crystal  space group  theory  result
Mn₃Tl₂Br₈  C2/m, monoclinic  r²SCAN+U+rVV10  main component V_zz of the EFG tensor at Tl -9.10 ×10²¹ V/m²; (V_xx − V_yy)/V_zz at the Tl site 0.07
Ba4Se  Pm-3m  r²SCAN+rVV10  main component V_zz of the EFG tensor at Se 0.00 ×10²¹ V/m²
C10H24Cl4CuN4S2  P-1  r²SCAN+rVV10  main component V_zz of the EFG tensor at Cu -10.4 ×10²¹ V/m²; (V_xx − V_yy)/V_zz at the Cu site 0.08; abs(C_Q) for Cu 55.4 MHz; highest-frequency Cu NQR line 27.7 MHz; main component V_zz of the EFG tensor at S -21.2 ×10²¹ V/m²; (V_xx − V_yy)/V_zz at the S site 0.95
RhRb₂Br₂Cl₄  I4/mmm, tetragonal  r²SCAN+rVV10  main component V_zz of the EFG tensor at Rb -0.17 ×10²¹ V/m²; (V_xx − V_yy)/V_zz at the Rb site 0.00; abs(C_Q) for Rb 0.533 MHz; highest-frequency Rb NQR line 0.266 MHz; main component V_zz of the EFG tensor at Rh 9.53 ×10²¹ V/m²; (V_xx − V_yy)/V_zz at the Rh site 0.00
Zn₄MgCa₂Si₃  P4̄m2, tetragonal  r²SCAN  main component V_zz of the EFG tensor at Ca -1.33 ×10²¹ V/m²; (V_xx − V_yy)/V_zz at the Ca site 0.96; abs(C_Q) for Ca 1.31 MHz; highest-frequency Ca NQR line 0.253 MHz; main component V_zz of the EFG tensor at Mg -1.52 ×10²¹ V/m²; (V_xx − V_yy)/V_zz at the Mg site 0.00
TiNiSr₂O₆  Fm3̄m, cubic  r²SCAN+U  main component V_zz of the EFG tensor at Sr 0.00 ×10²¹ V/m²; main component V_zz of the EFG tensor at Ni 0.00 ×10²¹ V/m²; main component V_zz of the EFG tensor at Ti 0.00 ×10²¹ V/m²; main component V_zz of the EFG tensor at O 12.7 ×10²¹ V/m²; (V_xx − V_yy)/V_zz at the O site 0.00; abs(C_Q) for O 7.84 MHz
Zr₅GeBi₃  P6₃/mcm, hexagonal  r²SCAN  main component V_zz of the EFG tensor at Ge 10.4 ×10²¹ V/m²; (V_xx − V_yy)/V_zz at the Ge site 0.00; abs(C_Q) for Ge 49.2 MHz; highest-frequency Ge NQR line 8.20 MHz; main component V_zz of the EFG tensor at Bi 16.1 ×10²¹ V/m²; (V_xx − V_yy)/V_zz at the Bi site 0.89
IrBa₂O₄  I4₁/acd, tetragonal  r²SCAN  main component V_zz of the EFG tensor at Ba 3.47 ×10²¹ V/m²; (V_xx − V_yy)/V_zz at the Ba site 0.07; abs(C_Q) for Ba 19.8 MHz; highest-frequency Ba NQR line 9.92 MHz
Li₆NI₃  I4/m, tetragonal  r²SCAN  main component V_zz of the EFG tensor at N -0.57 ×10²¹ V/m²; abs(C_Q) for N 0.282 MHz; highest-frequency N NQR line 0.211 MHz
Ag₅LaBa₂Se₆  C2/m, monoclinic  r²SCAN+rVV10  main component V_zz of the EFG tensor at Ba -2.76 ×10²¹ V/m²; (V_xx − V_yy)/V_zz at the Ba site 0.87; abs(C_Q) for Ba 15.7 MHz; highest-frequency Ba NQR line 8.81 MHz; main component V_zz of the EFG tensor at La 3.33 ×10²¹ V/m²; (V_xx − V_yy)/V_zz at the La site 0.83
BaY2Ga6  P6/mmm  r²SCAN  main component V_zz of the EFG tensor at Ba 0.85 ×10²¹ V/m²; (V_xx − V_yy)/V_zz at the Ba site 0.00; abs(C_Q) for Ba 4.87 MHz; highest-frequency Ba NQR line 2.44 MHz; main component V_zz of the EFG tensor at Y 1.56 ×10²¹ V/m²; (V_xx − V_yy)/V_zz at the Y site 0.00
Pt₆Mn₂B  Fm3̄m, cubic  r²SCAN  main component V_zz of the EFG tensor at Mn 0.00 ×10²¹ V/m²; main component V_zz of the EFG tensor at B 0.00 ×10²¹ V/m²
GaHf₄C₂As  P6̄m2, hexagonal  r²SCAN  main component V_zz of the EFG tensor at As -2.81 ×10²¹ V/m²; (V_xx − V_yy)/V_zz at the As site 0.00; abs(C_Q) for As 21.1 MHz; highest-frequency As NQR line 10.6 MHz
CsCdZnCl5  C2/c  r²SCAN+rVV10  main component V_zz of the EFG tensor at Cs 6.58 ×10²¹ V/m²; (V_xx − V_yy)/V_zz at the Cs site 0.01; abs(C_Q) for Cs 0.545 MHz; highest-frequency Cs NQR line 0.117 MHz; main component V_zz of the EFG tensor at Cd -10.3 ×10²¹ V/m²; (V_xx − V_yy)/V_zz at the Cd site 0.71
Mn₇SrO₁₂  Im3̄, cubic  r²SCAN+U  main component V_zz of the EFG tensor at Sr 0.00 ×10²¹ V/m²; main component V_zz of the EFG tensor at O -8.30 ×10²¹ V/m²; (V_xx − V_yy)/V_zz at the O site 0.58; abs(C_Q) for O 5.14 MHz; highest-frequency O NQR line 1.46 MHz
SrAg₂Cs₃Br₉  P3̄m1, trigonal  r²SCAN+rVV10  main component V_zz of the EFG tensor at Ag -0.55 ×10²¹ V/m²; (V_xx − V_yy)/V_zz at the Ag site 0.00; main component V_zz of the EFG tensor at Sr -1.87 ×10²¹ V/m²; (V_xx − V_yy)/V_zz at the Sr site 0.00; abs(C_Q) for Sr 13.8 MHz; highest-frequency Sr NQR line 2.29 MHz
HgNaCsSe₂  Cmme, orthorhombic  r²SCAN+rVV10  main component V_zz of the EFG tensor at Cs -1.51 ×10²¹ V/m²; (V_xx − V_yy)/V_zz at the Cs site 0.15; abs(C_Q) for Cs 0.125 MHz; highest-frequency Cs NQR line 0.027 MHz; main component V_zz of the EFG tensor at Na -0.37 ×10²¹ V/m²; (V_xx − V_yy)/V_zz at the Na site 0.73
ThMg2  Fd-3m  r²SCAN  main component V_zz of the EFG tensor at Th 0.00 ×10²¹ V/m²; main component V_zz of the EFG tensor at Mg 0.87 ×10²¹ V/m²; (V_xx − V_yy)/V_zz at the Mg site 0.00; abs(C_Q) for Mg 4.19 MHz; highest-frequency Mg NQR line 1.26 MHz
BiCeRb₂Se₄  P2/m, monoclinic  r²SCAN+rVV10  main component V_zz of the EFG tensor at Bi 4.69 ×10²¹ V/m²; (V_xx − V_yy)/V_zz at the Bi site 0.81; abs(C_Q) for Bi 47.8 MHz; highest-frequency Bi NQR line 7.53 MHz
Nb₄C₂AsS  P6̄m2, hexagonal  r²SCAN  main component V_zz of the EFG tensor at S 3.10 ×10²¹ V/m²; (V_xx − V_yy)/V_zz at the S site 0.00; abs(C_Q) for S 5.19 MHz; highest-frequency S NQR line 2.60 MHz
BSeF  R3m  r²SCAN+rVV10  main component V_zz of the EFG tensor at B -0.61 ×10²¹ V/m²; (V_xx − V_yy)/V_zz at the B site 0.00; abs(C_Q) for B 0.601 MHz; highest-frequency B NQR line 0.300 MHz; main component V_zz of the EFG tensor at Se -26.1 ×10²¹ V/m²; (V_xx − V_yy)/V_zz at the Se site 0.00
LiScSi2O6  P21/c  r²SCAN  main component V_zz of the EFG tensor at Li -0.165 ×10²¹ V/m²; (V_xx − V_yy)/V_zz at the Li site 0.16; abs(C_Q) for Li 0.159 MHz; highest-frequency Li NQR line 0.080 MHz; main component V_zz of the EFG tensor at Sc -1.15 ×10²¹ V/m²; (V_xx − V_yy)/V_zz at the Sc site 0.88
SnPd₆La₂B  R3̄m, rhombohedral  r²SCAN  main component V_zz of the EFG tensor at La 2.91 ×10²¹ V/m²; (V_xx − V_yy)/V_zz at the La site 0.00; abs(C_Q) for La 14.5 MHz; highest-frequency La NQR line 3.10 MHz; main component V_zz of the EFG tensor at Pd 10.3 ×10²¹ V/m²; (V_xx − V_yy)/V_zz at the Pd site 0.36
RhNa₂TeO₆  R3, rhombohedral  r²SCAN  main component V_zz of the EFG tensor at Rh -18.5 ×10²¹ V/m²; (V_xx − V_yy)/V_zz at the Rh site 0.36; main component V_zz of the EFG tensor at Te 6.24 ×10²¹ V/m²; (V_xx − V_yy)/V_zz at the Te site 0.45